crystalline Zr3WC4 on amorphous Al2O3
functional: r²SCAN
remark: a learned potential made the glass
work function of the parted electrode: 3.283 eV
unrelaxed work of separation: 1.498 J/m²

largely disordered Rh3Y on amorphous ZrO2 with 7 O/nm² between them
functional: r²SCAN
remark: a learned potential made the glass
work function of the parted electrode: 3.899 eV

crystalline Ni on amorphous HfO2, with 2 interfacial O atoms per nm²
functional: r²SCAN
remark: a learned potential made the glass
work function of the parted electrode: 5.442 eV
unrelaxed work of separation: 1.898 J/m²

Hf3Cu on amorphous ZrO2
functional: r²SCAN
remark: a learned potential made the glass
work function of the parted electrode: 3.655 eV
unrelaxed work of separation: 4.095 J/m²